Calculated properties

Mo<sub>3</sub>PbO<sub>8</sub> (Immm) by SCAN+rVV10 (remark: another spin order may be lower) → total spin moment 4.00 μB/formula unit
KCuVN2 (P-4m2) by GGA-PBEsol (remark: another spin order may be lower) → total spin moment 0.83 μB/formula unit
NaTiTaO5 (C2/c) by r2SCAN+U → total spin moment 0.00 μB/formula unit
YNp<sub>3</sub>Sb<sub>4</sub> (Pm-3m) by HSE06 hybrid DFT (remark: another spin order may be lower) → total spin moment 11.98 μB/formula unit
PbGePo<sub>2</sub> (R3m) by r2SCAN+rVV10 → total spin moment 0.00 μB/formula unit
Ni<sub>4</sub>Sb (I4/m) by r2SCAN meta-GGA → total spin moment 0.00 μB/formula unit
GdNi<sub>9</sub>In<sub>2</sub> (P4/mbm) by r2SCAN meta-GGA → total spin moment 0.00 μB/formula unit
LiWSe<sub>2</sub> (P-1) by r2SCAN meta-GGA → total spin moment 0.00 μB/formula unit
AgMn2BiO4 (P4/nmm) by r2SCAN meta-GGA → total spin moment 0.00 μB/formula unit
Ta<sub>3</sub>FeCo<sub>8</sub> (C2/m) by r2SCAN meta-GGA → total spin moment 6.49 μB/formula unit
Sr<sub>5</sub>CaFe<sub>4</sub>O<sub>12</sub> (Amm2) by r2SCAN+U → total spin moment 0.00 μB/formula unit
Hf<sub>3</sub>TiGe<sub>7</sub>TcF<sub>32</sub> (Cm) by optB88-vdW (remark: the magnetic order is undecided) → total spin moment 5.00 μB/formula unit
CaMnFeSi2 (I-4m2) by HISS (remark: other calculations of this phase find no net moment) → total spin moment 6.09 μB/formula unit
Y2CoCu (P4/mmm) by r2SCAN+SOC (remark: not the ground state) → total spin moment 0.72 μB/formula unit
MoVS4 (P-6m2) by HISS → total spin moment 1.00 μB/formula unit
Lu<sub>4</sub>O<sub>5</sub> (I2<sub>1</sub>2<sub>1</sub>2<sub>1</sub>) by r2SCAN meta-GGA → total spin moment 0.00 μB/formula unit
Sc<sub>2</sub>Ir<sub>3</sub>Ga (P6<sub>3</sub>/mmc) by r2SCAN meta-GGA → total spin moment 0.00 μB/formula unit
PdNi<sub>2</sub> (Immm) by GGA-PBE → total spin moment 1.79 μB/formula unit
Ga<sub>3</sub>SiCN<sub>3</sub> (Pm) by HSE06+D3 → total spin moment 0.00 μB/formula unit
Cu<sub>4</sub>AuPO<sub>4</sub> (P1) by r2SCAN+rVV10 (remark: the magnetic order is undecided) → total spin moment 0.23 μB/formula unit
Ca<sub>8</sub>Mn<sub>3</sub>N<sub>8</sub> (C2/m) by r2SCAN meta-GGA → total spin moment 1.00 μB/formula unit
Te<sub>8</sub>Se (C2) by r2SCAN+rVV10 → total spin moment 0.00 μB/formula unit
MnCoNi<sub>2</sub> (Pmmm) by PW91 (remark: another spin order may be lower) → total spin moment 6.23 μB/formula unit
CoAl3O6 (Pc) by r2SCAN meta-GGA → total spin moment 0.00 μB/formula unit